TiWN2 (Imm2) / r²SCAN / density of states at the Fermi level 0.04 per eV per atom